Calculated properties

formula	symmetry	system	method	γ_el [mJ/(mol K²)]	experiment
YCoGeSi	Cmcm, #63	-	PBEsol+DMFT	4.788	-
FeCoB2	P1	-	PBEsol+DMFT	13.328	-
TaPd2Pt	P4/mmm, #123	-	PBEsol+DMFT	14.696	-
BaSrCaFeO6	I-4m2, #119	-	PBEsol+DMFT	60.48	-
Cr2Ta2C3	C2/m	-	PBEsol+DMFT	9.653	-
TaVTi4Ga2	I4/mmm, #139	+2% biaxial strain in the (001) plane	PBEsol+DMFT	66.688	-
Fe3IrSi4	R3	-	PBEsol+DMFT	32.720	-
MoCu	P4/mmm, #123	-	PBEsol+DMFT	3.630	-
MoCo5Pt6	Immm, #71	at 2 GPa	PBEsol+DMFT	150.7	-
CrIrTe	Cmcm	-	PBEsol+DMFT	3.411	-
Ca4Hf3RuO12	P4/mmm, #123	-	PBEsol+DMFT	35.98	-
Co6BSn2	Fm-3m, #225	-	PBEsol+DMFT	36.558	-
Ta2Nb2Ir	Fmmm, #69	-	PBEsol+DMFT	7.780	-
CaRu2S2O4	C2, #5	-	PBEsol+DMFT	16.434	-
1T-vanadium disulfide (VS2)	-	+2.25% shear strain between [11-20] and [0001]	PBEsol+DMFT	9.921	-
β-diniobium carbide (Nb2C)	P-31m, #162	-3% uniaxial strain along [11-20]	PBEsol+DMFT	2.919	unstrained NbC0.5 (alloy, orthorhombic): Sommerfeld coefficient = 0.839 mJ/(mol K²)
TiNbV2N4	P3m1, #156	-	PBEsol+DMFT	11.968	-
ScPt2Ni	Cmmm, #65	-	PBEsol+DMFT	17.212	-
ZrMo3V2N6	P3m1, #156	-	PBEsol+DMFT	18.47	-
Ni8Sb2P	C2/m, #12	-	PBEsol+DMFT	15.54	-
MoRu4Co3	Cmm2, #35	at 3 GPa	PBEsol+DMFT	35.592	-
Ni8Cu3	C2/m, #12	(100) facet, 3.8 Å film	PBEsol+DMFT	357.4	-
Co2CrS4	P-42m, #111	-	PBEsol+DMFT	45.458	-
ScTiP2	R-3m	-	PBEsol+DMFT	6.264	-